Simulation summary

crystal  symmetry  method  remark  result
La₂Zn₇Ag  Amm2  PBEsol  -  unit cell volume (Z = 2) 384.4 Å³; volume per atom 19.22 Å³
CaMgO2  R-3m  r²SCAN+rVV10  -  unit cell volume (hexagonal axes) 136.7 Å³; number of atoms in the cell 12; volume per atom 11.39 Å³
MnAs₂O₆  P3̄1m  r2SCAN  -  unit cell volume 93.96 Å³; number of atoms in the cell 9
In₇Sn₂  P3̄1m  LDA  -  unit-cell volume 225.9 Å³; number of atoms in the cell 9
NbW₃S₇Se  P3m1  GFN1-xTB (tight binding)  doubtful: it relaxed to a cell whose proportions differ from the given one's by over 8%  cell volume (12 atoms) 204.5 Å³
Tl2Si2Se5  Cmcm  r2SCAN  -  conventional cell volume (Z = 8) 2226 Å³
MoPd6Au2  C2/m  HSE06  -  volume of the conventional unit cell (Z = 2) 276.8 Å³; volume per atom 15.38 Å³
Ba₃RhTaO₇  I4mm  PBEsol  -  unit-cell volume (24 atoms) 353.9 Å³; volume per atom 14.75 Å³
Fe₂RhPt  I4/mmm  r2SCAN  -  conventional cell volume (Z = 2) 109.3 Å³
Nb₃Pt₃SnGeSi₂  Pm  r2SCAN  -  unit cell volume 175.0 Å³; number of formula units Z 1; volume per atom 17.50 Å³
MgCd4O5  I4/mmm  HSE06  -  unit cell volume (20 atoms) 248.6 Å³
WAs  Pnma  PBEsol  -  cell volume 128.4 Å³; number of formula units Z 4
SrMg₂Sb₂  P3̄m1  r2SCAN  -  conventional cell volume (Z = 1) 151.9 Å³; volume per atom 30.39 Å³
W3Ir  Pm-3n  LAK  -  unit-cell volume (Z = 2) 128.1 Å³
Ga2SiO3  P4/n  r2SCAN  -  cell volume 827.0 Å³; number of atoms in the cell 48
KCoNiIn₉  P6̄m2  PBE  -  cell volume V 296.0 Å³; number of atoms in the cell 12